Computed values

Task: estimate the DFT-r2SCAN result for TiRhZn6 in P-6m2, No. 187.
Answer: titanium 3d density of states at the Fermi energy per eV per titanium atom 1.43, rhodium 4d density of states at the Fermi energy per eV per rhodium atom 0.60 and zinc 3d density of states at the Fermi energy per eV per zinc atom 0.010

Task: estimate the DFT-r2SCAN result for SrCaPd2 in Amm2, No. 38.
Answer: strontium 4d density of states at the Fermi energy per eV per strontium atom 0.30, calcium 3d density of states at the Fermi energy per eV per calcium atom 0.19 and palladium 4d density of states at the Fermi energy per eV per palladium atom 0.10

Task: estimate the DFT-r2SCAN result for Ca2MgZn4Ga3 in P-4m2.
Answer: calcium 3d density of states at the Fermi energy per eV per calcium atom 0.43, zinc 3d density of states at the Fermi energy per eV per zinc atom 0.013, gallium 4s density of states at the Fermi energy per eV per gallium atom 0.026 and gallium 4p density of states at the Fermi energy per eV per gallium atom 0.62

Q: What does DFT-r2SCAN give for Hf3Ti4TaN8 in R-3m, No. 166?
A: The hafnium 5d density of states at the Fermi energy per eV per hafnium atom is 0.31, the titanium 3d density of states at the Fermi energy per eV per titanium atom is 0.93, the tantalum 5d density of states at the Fermi energy per eV per tantalum atom is 0.60 and the nitrogen 2p density of states at the Fermi energy per eV per nitrogen atom is 0.11.

Task: estimate the DFT-r2SCAN result for Y8GaGe5 in I-4.
Answer: yttrium 4d density of states at the Fermi energy per eV per yttrium atom 0.49, gallium 4s density of states at the Fermi energy per eV per gallium atom 0.012, gallium 4p density of states at the Fermi energy per eV per gallium atom 1.62, germanium 4s density of states at the Fermi energy per eV per germanium atom 0.012 and germanium 4p density of states at the Fermi energy per eV per germanium atom 0.29

Task: estimate the DFT-r2SCAN result for CaPtGe2Si in I4mm, No. 107.
Answer: calcium 3d density of states at the Fermi energy per eV per calcium atom 0.15, platinum 5d density of states at the Fermi energy per eV per platinum atom 0.20, germanium 4s density of states at the Fermi energy per eV per germanium atom 0.048, germanium 4p density of states at the Fermi energy per eV per germanium atom 0.30 and silicon 3p density of states at the Fermi energy per eV per silicon atom 0.29

Task: estimate the DFT-r2SCAN result for Fe5Ni7 in C2/m.
Answer: iron 3d density of states at the Fermi energy per eV per iron atom 0.47 and nickel 3d density of states at the Fermi energy per eV per nickel atom 0.59

Q: What does DFT-r2SCAN give for Zr2TcPd in Fm-3m?
A: The zirconium 4d density of states at the Fermi energy per eV per zirconium atom is 0.78, the technetium 4d density of states at the Fermi energy per eV per technetium atom is 0.53 and the palladium 4d density of states at the Fermi energy per eV per palladium atom is 0.41.

Task: estimate the DFT-r2SCAN result for CoUS3 in Pnma, No. 62.
Answer: cobalt 3d density of states at the Fermi energy per eV per cobalt atom 0.32, uranium 6d density of states at the Fermi energy per eV per uranium atom 0.051, uranium 5f density of states at the Fermi energy per eV per uranium atom 0.56 and sulfur 3p density of states at the Fermi energy per eV per sulfur atom 0.13

Q: What does r2SCAN+rVV10 give for PdGe3Te4 in Imm2, No. 44?
A: The palladium 4d density of states at the Fermi energy per eV per palladium atom is 0.43, the germanium 4s density of states at the Fermi energy per eV per germanium atom is 0.053, the germanium 4p density of states at the Fermi energy per eV per germanium atom is 0.14, the tellurium 5s density of states at the Fermi energy per eV per tellurium atom is 0.020 and the tellurium 5p density of states at the Fermi energy per eV per tellurium atom is 0.26.

Q: What does DFT-r2SCAN give for La4CNF2 in P2/m, No. 10?
A: The lanthanum 5d density of states at the Fermi energy per eV per lanthanum atom is 0.60, the lanthanum 4f density of states at the Fermi energy per eV per lanthanum atom is 0.099, the carbon 2p density of states at the Fermi energy per eV per carbon atom is 0.057, the nitrogen 2p density of states at the Fermi energy per eV per nitrogen atom is 0.028 and the fluorine 2p density of states at the Fermi energy per eV per fluorine atom is 0.026.

Q: What does DFT-r2SCAN give for Tb2Mn3Cu9P7 in P-6, No. 174?
A: The terbium 5d density of states at the Fermi energy per eV per terbium atom is 0.13, the manganese 3d density of states at the Fermi energy per eV per manganese atom is 0.12, the copper 3d density of states at the Fermi energy per eV per copper atom is 0.033 and the phosphorus 3p density of states at the Fermi energy per eV per phosphorus atom is 0.088.